Ru2HfGa (Fm-3m) / r2SCAN / nearest neighbours (Ru–Ga) 2.70 Å / nearest neighbours (Ru–Hf) 2.70 Å
K3Mg2CdCl9 (P-3m1) / HSE06 / calculated band gap 4.87 eV